With DFT (r2SCAN), we obtain for CaPbAc2O6 (P21/c) an electron band mass of 0.60 mₑ.

Calculations on electron carriers in ZrCs2O3 (#63) with r²SCAN with spin–orbit coupling yield a thermoelectric power (TEP) at 900 K with doping of 1e+18 per cubic centimetre of -667 uV/K, a thermoelectric power (TEP) at 900 K with doping of 1e+19 per cubic centimetre of -469 uV/K, a thermoelectric power (TEP) at 900 K with doping of 1e+20 per cubic centimetre of -275 uV/K and a thermoelectric power (TEP) at 900 K with doping of 1e+21 per cubic centimetre of -105 uV/K.

With r²SCAN+U, we obtain for the (001) surface of BaMnP2O7 (P-1) (ending in BaO over PO2) a sphere-integrated magnetisation of the outermost manganese atoms of 4.14 μB.

With DFT (r2SCAN), we obtain for MgBiIO6 (#149) a Bi 6s orbital occupancy per atom of 1.9, an occupied Bi 6s band center relative to the valence band maximum of -8.17 eV, a Bi 6p orbital occupancy per atom of 1.2, an occupied Bi 6p band center relative to the valence band maximum of -4.44 eV, an I 5p orbital occupancy per atom of 1.4 and an occupied I 5p band center relative to the valence band maximum of -6.57 eV.

With r²SCAN+rVV10, we obtain for Pt3MnO8 (#166) a total magnetic moment per atom of 0.00 Bohr magnetons per atom.

Calculations on WMgSr2O6 (#2) with PET-OMAD-S (machine-learned potential) yield a lowest Γ-point phonon frequency excluding acoustic modes (imaginary reported as negative) of 26.05 1/cm.

With r²SCAN+rVV10, we obtain for NbTe4Br (C2/c) a Br NQCC (absolute value) of 160 MHz and a position of the highest-frequency peak in the bromine NQR spectrum of 80.2 MHz.

Calculations on InZn3Au4 (#51) with DFT (r2SCAN) yield an In 5p orbital occupancy per atom of 2.9 and a mean energy of the filled indium 5p states measured from the Fermi level of -4.20 eV.

Calculations on Mn2N (#63) with DFT (r2SCAN) yield a cohesive energy (E_coh) of 4.11 eV per atom and a density ρ of 6.23 g/cm3. Measurements on Mn2N (phase not stated) find a density of 6.572 g/cm³ (X-ray density).

Calculations on Re2NiO8 (#12) with r²SCAN+U+rVV10 yield a μ_Ni of 1.72 μB.

With DFT (r2SCAN), we obtain for Li2O2 (#174) a formation energy from the elements of -1.51 eV per atom. As measured, Li2O2 (hexagonal, P63/mmc) has a formation enthalpy of -1.65 eV/atom.

Calculations on SrSi6N8(010)/tantalum oxynitride (100) with r²SCAN+rVV10 yield a work of separation of 2.11 J m-2, a shortest nearest-neighbour distance across the interface of 1.64 Å and an interfacial dipole of -0.0917 eV.

With r²SCAN+rVV10, we obtain for Tl3NaSb2Te6 (#12) a Te 5s orbital occupancy per atom of 1.8, a mean energy of the filled tellurium 5s states measured from the Fermi level of -10.81 eV, a Te 5p orbital occupancy per atom of 4.3 and a mean energy of the filled tellurium 5p states measured from the Fermi level of -2.17 eV.

Calculations on the Mössbauer signal from 151Eu nuclei in ZnMgEu (#189) with DFT (r2SCAN) yield an isomer shift (IS) at the Eu site relative to EuF3 of -7.3 mm/s, a europium nuclear quadrupole coupling e²Qq of 4.20 mm/s, an EFG Vzz (Eu) of 3.34 ×10²¹ V/m² and an electric field gradient asymmetry η at the europium nucleus of 0.62.

With r²SCAN+rVV10, we obtain for CrPSe3S (C2/m) (at 300 K) a lattice thermal conductivity (κl) along [100] of 7.0 W/(m K), a lattice thermal conductivity κl in the b direction of 4.7 W/(m K) and a c-axis phonon thermal conductivity kph of 1.1 W/(m K).

With r²SCAN+U, we obtain for Pu2Te4O11Cl2 (#2) a Pu 6d orbital occupancy per atom of 1.4, an occupied Pu 6d band center relative to the valence band maximum of -3.31 eV, a Pu 5f orbital occupancy per atom of 4.7, an occupied Pu 5f band center relative to the valence band maximum of -1.30 eV, a Te 5s orbital occupancy per atom of 1.4 and an occupied Te 5s band center relative to the valence band maximum of -8.22 eV.